Calculated properties

## Pb3Sn3Se2Te4 (C2/m)
r2SCAN meta-GGA results
unit cell volume (Z = 2): 767.0 Å³

## Li3CaSiN3 (P-1)
r2SCAN meta-GGA results
volume of the conventional unit cell (16 atoms): 163.7 Å³

## NaScS2 (P63/mmc)
r2SCAN meta-GGA results
volume of the conventional unit cell (8 atoms): 162.4 Å³

## Ca2Au4ZnSn3 (P-4m2)
r2SCAN meta-GGA results
unit-cell volume (10 atoms): 230.3 Å³

## PbCeV2O8 (I-4m2)
r2SCAN+U results
unit cell volume: 350.2 Å³
number of atoms in the cell: 24
volume per atom: 14.59 Å³

## RbInGeCl6 (Pc)
r2SCAN meta-GGA results
unit cell volume (18 atoms): 557.3 Å³

## Na2Ca2N (R-3m)
r2SCAN meta-GGA results
cell volume V (hexagonal axes, 15 atoms): 433.5 Å³
volume per atom: 28.90 Å³

## Ag2MoI4O14 (C2/c)
r2SCANh results
volume of the conventional unit cell: 1240 Å³
number of atoms in the cell: 84

## WTi3Si2Ge2 (Pm)
PET-OMat-S (machine-learned potential) results
volume of the unit cell: 124.2 Å³
number of formula units Z: 1
volume per atom: 15.53 Å³

## Sc2TiBiO6 (R3)
DFT (PBEsol) results
cell volume V (hexagonal axes): 369.2 Å³
number of atoms in the cell: 30
volume per atom: 12.31 Å³

## NbNiSi (F-43m)
optB88-vdW results
cell volume V (12 atoms): 182.6 Å³
volume per atom: 15.21 Å³

## CaAlSi (Imma)
DFT (PBEsol) results
cell volume (Z = 4): 227.5 Å³

## Sn4Se3S (Cm)
r2SCAN+rVV10 results
unit-cell volume: 419.6 Å³
number of formula units Z: 2

## Mn2C (I41/amd)
r2SCAN meta-GGA results
volume of the unit cell: 139.0 Å³
number of formula units Z: 4

## ZnO (Cmc21)
DFT (PBE) results
unit cell volume (8 atoms): 99.30 Å³
volume per atom: 12.41 Å³

## CrFe2ScN (P4/mmm)
HSE06 hybrid DFT results
remark: doubtful
unit-cell volume (Z = 1): 67.53 Å³

## Sr3SnTe4 (R3m)
r2SCAN+rVV10 results
unit cell volume (hexagonal axes, Z = 3): 875.5 Å³
volume per atom: 36.48 Å³

## GaAl3P2Sb2 (P-4m2)
MS-B86bl results
conventional cell volume (8 atoms): 198.9 Å³

## full-Heusler ZrCo2Ga (Fm-3m)
DFT (PBEsol) results
volume of the conventional unit cell (Z = 4): 213.0 Å³
volume per atom: 13.31 Å³

## Ca2ZnNSb (P21/m)
r2SCAN meta-GGA results
unit cell volume (Z = 2): 219.5 Å³

## CaLa2Cu2Be4 (Cmmm)
r2SCAN meta-GGA results
volume of the unit cell: 349.6 Å³
number of atoms in the cell: 18

## sulvanite-type Cu3TaTe4
PET-OMAD-S (machine-learned potential) results
unit cell volume (Z = 1): 202.0 Å³
volume per atom: 25.25 Å³

## K2PtCl6-type Rb2HfCl6
SevenNet-0 (machine-learned potential) results
cell volume: 1127 Å³
number of atoms in the cell: 36

## Ir2NiSi6 (P-3m1)
HSE06 hybrid DFT results
volume of the unit cell (Z = 1): 130.0 Å³
volume per atom: 14.45 Å³